{"formula": "Cu2ZrSeS2", "sg": "C2/m", "xc": "r²SCAN", "single-crystal elastic constant C11 [GPa]": 110, "single-crystal elastic constant C12 [GPa]": 40.1, "single-crystal elastic constant C13 [GPa]": 38.6, "single-crystal elastic constant C22 [GPa]": 122, "single-crystal elastic constant C23 [GPa]": 36.1, "single-crystal elastic constant C33 [GPa]": 61.5}
{"formula": "VNi4Ga", "sg": "C2/m", "xc": "r²SCAN", "single-crystal elastic constant C46 [GPa]": -12.4}
{"formula": "Zn3Ni2Mn4O12", "sg": "C2/c", "xc": "r2SCAN+U", "single-crystal elastic constant C11 [GPa]": 244, "single-crystal elastic constant C12 [GPa]": 144, "single-crystal elastic constant C13 [GPa]": 157, "single-crystal elastic constant C22 [GPa]": 252, "single-crystal elastic constant C23 [GPa]": 152, "single-crystal elastic constant C33 [GPa]": 245}
{"formula": "Mg3IrGa3", "sg": "C2/m", "xc": "r²SCAN", "single-crystal elastic constant C44 [GPa]": 28.8, "single-crystal elastic constant C55 [GPa]": 41.6, "single-crystal elastic constant C66 [GPa]": 28.7, "single-crystal elastic constant C15 [GPa]": -1.1, "single-crystal elastic constant C25 [GPa]": 5.8, "single-crystal elastic constant C35 [GPa]": -0.4}
{"formula": "CsCl-type TaRu", "xc": "r²SCAN", "remark": "elastically unstable", "single-crystal elastic constant C11 [GPa]": 248, "single-crystal elastic constant C12 [GPa]": 264, "single-crystal elastic constant C44 [GPa]": 84.2}
{"formula": "Mo2Cr3B4", "sg": "P2_1/c", "xc": "r²SCAN", "single-crystal elastic constant C46 [GPa]": -13.4}
{"formula": "Fe8Si", "sg": "I4/mmm", "xc": "r²SCAN", "remark": "elastically unstable", "single-crystal elastic constant C11 [GPa]": 322, "single-crystal elastic constant C12 [GPa]": 75.7, "single-crystal elastic constant C13 [GPa]": 117, "single-crystal elastic constant C33 [GPa]": 261, "single-crystal elastic constant C44 [GPa]": 56.3, "single-crystal elastic constant C66 [GPa]": -28.4}
{"formula": "V2Ru3Ir3", "sg": "Pm", "xc": "r²SCAN", "single-crystal elastic constant C44 [GPa]": 152, "single-crystal elastic constant C55 [GPa]": 176, "single-crystal elastic constant C66 [GPa]": 157, "single-crystal elastic constant C15 [GPa]": 2.0, "single-crystal elastic constant C25 [GPa]": -6.7, "single-crystal elastic constant C35 [GPa]": 8.6}
{"formula": "Nb2VSi2", "sg": "P4/mbm", "xc": "r²SCAN", "single-crystal elastic constant C11 [GPa]": 350, "single-crystal elastic constant C12 [GPa]": 99.5, "single-crystal elastic constant C13 [GPa]": 133, "single-crystal elastic constant C33 [GPa]": 316, "single-crystal elastic constant C44 [GPa]": 158, "single-crystal elastic constant C66 [GPa]": 134}
{"formula": "LaCu2In", "sg": "Fm-3m", "xc": "r²SCAN", "single-crystal elastic constant C11 [GPa]": 131, "single-crystal elastic constant C12 [GPa]": 52.9, "single-crystal elastic constant C44 [GPa]": 17.0}
{"formula": "Sc5Te8", "sg": "C2/m", "xc": "r2SCAN+rVV10", "single-crystal elastic constant C11 [GPa]": 55.8, "single-crystal elastic constant C12 [GPa]": 29.2, "single-crystal elastic constant C13 [GPa]": 27.8, "single-crystal elastic constant C22 [GPa]": 63.8, "single-crystal elastic constant C23 [GPa]": 25.6, "single-crystal elastic constant C33 [GPa]": 66.6}
{"formula": "Zn5In2S8", "sg": "I-4m2", "xc": "r²SCAN", "single-crystal elastic constant C11 [GPa]": 106, "single-crystal elastic constant C12 [GPa]": 24.6, "single-crystal elastic constant C13 [GPa]": 48.2, "single-crystal elastic constant C33 [GPa]": 83.2, "single-crystal elastic constant C44 [GPa]": 40.0, "single-crystal elastic constant C66 [GPa]": 16.8}
{"formula": "In5Sn3", "sg": "P4/mmm", "xc": "r²SCAN", "remark": "elastically unstable", "single-crystal elastic constant C11 [GPa]": 53.9, "single-crystal elastic constant C12 [GPa]": 39.7, "single-crystal elastic constant C13 [GPa]": 40.9, "single-crystal elastic constant C33 [GPa]": 45.2, "single-crystal elastic constant C44 [GPa]": 9.9, "single-crystal elastic constant C66 [GPa]": -1.5}
{"formula": "Zr2Mn3Ir", "sg": "R-3m", "xc": "r²SCAN", "single-crystal elastic constant C11 [GPa]": 225, "single-crystal elastic constant C12 [GPa]": 70.6, "single-crystal elastic constant C13 [GPa]": 69.8, "single-crystal elastic constant C33 [GPa]": 290, "single-crystal elastic constant C44 [GPa]": 102, "single-crystal elastic constant C14 [GPa]": 13.9}
{"formula": "C6H16Cl2N2Pd", "sg": "Cc", "xc": "r2SCAN+rVV10", "single-crystal elastic constant C11 [GPa]": 28.4, "single-crystal elastic constant C12 [GPa]": 8.6, "single-crystal elastic constant C13 [GPa]": 9.1, "single-crystal elastic constant C22 [GPa]": 19.2, "single-crystal elastic constant C23 [GPa]": 12.1, "single-crystal elastic constant C33 [GPa]": 21.2}
{"formula": "BaCuScTeSe2", "sg": "Cmcm", "xc": "r2SCAN+rVV10", "remark": "elastically unstable", "single-crystal elastic constant C11 [GPa]": 112, "single-crystal elastic constant C12 [GPa]": 35.6, "single-crystal elastic constant C13 [GPa]": 17.5, "single-crystal elastic constant C22 [GPa]": 68.7, "single-crystal elastic constant C23 [GPa]": 22.5, "single-crystal elastic constant C33 [GPa]": 97.1}
{"formula": "Ca2RuIrO6", "sg": "C2/m", "xc": "r²SCAN", "single-crystal elastic constant C46 [GPa]": 2.5}
{"formula": "AuSn2As", "sg": "R-3m", "xc": "r²SCAN", "single-crystal elastic constant C11 [GPa]": 106, "single-crystal elastic constant C12 [GPa]": 39.5, "single-crystal elastic constant C13 [GPa]": 65.3, "single-crystal elastic constant C33 [GPa]": 115, "single-crystal elastic constant C44 [GPa]": 49.9, "single-crystal elastic constant C14 [GPa]": 17.8}
{"formula": "δ-CsPbI3", "sg": "Pnma", "xc": "r2SCAN+rVV10", "single-crystal elastic constant C44 [GPa]": 9.1, "single-crystal elastic constant C55 [GPa]": 7.6, "single-crystal elastic constant C66 [GPa]": 12.2}
{"formula": "FrPaCl6", "sg": "R-3m", "xc": "r2SCAN+rVV10", "single-crystal elastic constant C11 [GPa]": 25.0, "single-crystal elastic constant C12 [GPa]": 9.3, "single-crystal elastic constant C13 [GPa]": 5.4, "single-crystal elastic constant C33 [GPa]": 25.0, "single-crystal elastic constant C44 [GPa]": -0.1, "single-crystal elastic constant C14 [GPa]": -1.0}
{"formula": "Ag4AuO4", "sg": "I4/m", "xc": "r²SCAN", "single-crystal elastic constant C16 [GPa]": 0.0}
{"formula": "Fe2OF3", "sg": "Amm2", "xc": "r2SCAN+U", "single-crystal elastic constant C44 [GPa]": 21.8, "single-crystal elastic constant C55 [GPa]": 32.3, "single-crystal elastic constant C66 [GPa]": 59.7}
{"formula": "MnH2P2O7", "sg": "C2/c", "xc": "r2SCAN+U", "single-crystal elastic constant C46 [GPa]": 6.3}
{"formula": "Ba5TeS4", "sg": "C2/m", "xc": "r2SCAN+rVV10", "single-crystal elastic constant C44 [GPa]": 21.6, "single-crystal elastic constant C55 [GPa]": 27.8, "single-crystal elastic constant C66 [GPa]": 36.9, "single-crystal elastic constant C15 [GPa]": -4.9, "single-crystal elastic constant C25 [GPa]": -9.4, "single-crystal elastic constant C35 [GPa]": 13.4}